Q: What does RPBE give for the (001) face of GaIr4 (space group I4/mmm, No. 139)?
A: The RPBE adsorption energy of CO is -0.23 eV.